Computed values

We ran r2SCAN+rVV10 on K2HgSnSe4 [No. 121] (for T = 300 K) and found that its median group speed of heat-carrying modes in the direction of best heat conduction is 1.4 km/s and its median lifetime of phonons carrying heat along the best-conducting direction is 4.3 ps.
When CuTaO3 [No. 12] (for T = 300 K) is calculated with r2SCAN, the median v_g of heat-carrying phonons along the direction of lowest κ is 1.1 km/s and the median τ_ph (heat carriers, lowest-κ direction) is 19 ps.